{"compound": "YbMgSn", "space_group": "P-62m", "method": "HSE06 hybrid DFT", "theoretical VBM–CBM gap [eV]": 0.11}
{"compound": "ilmenite-type NiTiO3", "system": "after r2SCAN+U structural relaxation", "method": "r²SCAN0", "theoretical VBM–CBM gap [eV]": 5.55}
{"compound": "CoSnO3", "space_group": "R-3", "system": "[0001] axis strained uniaxially by -3%", "method": "LDA+SOC", "theoretical VBM–CBM gap [eV]": 0.00}
{"compound": "CsPbCl3", "space_group": "I4/mcm", "system": "lattice parameters set to CsPbBr3 values", "method": "GLLB-SC", "theoretical VBM–CBM gap [eV]": 4.40}
{"compound": "ordered AlAs0.5P0.5", "space_group": "P-4m2", "method": "GW (G0W0 from r²SCAN)", "theoretical VBM–CBM gap [eV]": 2.29}
{"compound": "Y2Sc2BiSb", "space_group": "I4mm", "method": "r²SCAN+rVV10", "theoretical VBM–CBM gap [eV]": 0.00}
{"compound": "CsNa2LiH4", "space_group": "Cmcm", "method": "HSE06 hybrid DFT", "theoretical VBM–CBM gap [eV]": 4.17}
{"compound": "Y2GeI2", "space_group": "R-3m", "method": "HSE06 hybrid DFT", "theoretical VBM–CBM gap [eV]": 0.59}
{"compound": "Sc4BiSe3", "space_group": "Fmmm", "method": "HSE06 hybrid DFT", "theoretical VBM–CBM gap [eV]": 0.00}
{"compound": "LaP5", "space_group": "P21/m", "method": "HSE06 hybrid DFT", "theoretical VBM–CBM gap [eV]": 0.45}
{"compound": "LiMnAs2O7", "space_group": "P1", "method": "HSE06 hybrid DFT", "theoretical VBM–CBM gap [eV]": 2.83}
{"compound": "LiNpBe2H8", "space_group": "P-3m1", "method": "r2SCAN meta-GGA", "theoretical VBM–CBM gap [eV]": 1.48}